DFT results

Calculations on neutral Va_Rb (site 1 of 3) in FrRb3Te2 (francium rubidium telluride) (P-4m2) (periodic cell with 24 atoms) with DFT (r2SCAN) yield a total spin magnetic moment of the cell of 0.996 Bohr magnetons and a max. atomic spin moment m_s of 0.157 Bohr magnetons.
With DFT (r2SCAN), we obtain for Sb_Se in ZnAlAsSe (R3m) (1/7 substitution) (remark: doubtful: the moment doesn't fit the electron count, so bands are partly filled on this k-mesh) a total spin magnetic moment of the cell of 0.777 Bohr magnetons and a max. atomic spin moment m_s of 0.130 Bohr magnetons.
With DFT (PBEsol), we obtain for P_O (site 2 of 3) in Sr2Hf3O8 (strontium hafnium oxide) (C2/m) (1/16 substitution) a total spin magnetic moment of the cell of 1 Bohr magnetons and a max. atomic spin moment m_s of 0.493 Bohr magnetons.
Calculations on O_F (site 2 of 6) in a sheet of ZnBi2F12 (zinc bismuth fluoride) (x_O = 8.33%) with r2SCAN+D3(BJ) yield a total spin magnetic moment of the cell of 1 Bohr magnetons and a max. atomic spin moment m_s of 0.897 Bohr magnetons.